DFT results

r²SCAN predicts that Ca2Pd3Ga4Al [P-4m2] has an Im ε_inter at ħω = 0.5 eV of 101, an Im ε_inter at ħω = 0.75 eV of 55, an Im ε_inter at ħω = 1 eV of 37, an Im ε_inter at ħω = 1.25 eV of 23, an Im ε_inter at ħω = 1.5 eV of 18 and an Im ε_inter at ħω = 2 eV of 8.1.

r²SCAN gives As₂GdNi₂ [I4/mmm] an Im ε_inter at ħω = 3 eV of 10 and an Im ε_inter at ħω = 5 eV of 8.1.

r²SCAN gives LaFeSn3 [I4mm] an Im ε_inter at ħω = 3 eV of 17 and an Im ε_inter at ħω = 5 eV of 8.3.

r²SCAN gives In₂La₃Mg [P-3m1] an Im ε_inter at ħω = 3 eV of 11 and an Im ε_inter at ħω = 5 eV of 5.3.

r²SCAN gives Ag₆In [R-3] an Im ε_inter at ħω = 0.5 eV of 71, an Im ε_inter at ħω = 0.75 eV of 42, an Im ε_inter at ħω = 1 eV of 23, an Im ε_inter at ħω = 1.25 eV of 14, an Im ε_inter at ħω = 1.5 eV of 7.2 and an Im ε_inter at ħω = 2 eV of 3.8.

r²SCAN predicts that eta-Ni₃Ti has an Im ε_inter at ħω = 0.5 eV of 15, an Im ε_inter at ħω = 0.75 eV of 28, an Im ε_inter at ħω = 1 eV of 35, an Im ε_inter at ħω = 1.25 eV of 47, an Im ε_inter at ħω = 1.5 eV of 45 and an Im ε_inter at ħω = 2 eV of 53.

r²SCAN gives Co₃SnZr₂ [P6₃/mmc] an Im ε_inter at ħω = 0.5 eV of 84, an Im ε_inter at ħω = 0.75 eV of 65, an Im ε_inter at ħω = 1 eV of 58, an Im ε_inter at ħω = 1.25 eV of 29, an Im ε_inter at ħω = 1.5 eV of 24 and an Im ε_inter at ħω = 2 eV of 23.

r²SCAN gives Ir₃Si₄Zr₂ [Cmce] an Im ε_inter at ħω = 0.5 eV of 49, an Im ε_inter at ħω = 0.75 eV of 35, an Im ε_inter at ħω = 1 eV of 31, an Im ε_inter at ħω = 1.25 eV of 25, an Im ε_inter at ħω = 1.5 eV of 24 and an Im ε_inter at ħω = 2 eV of 18.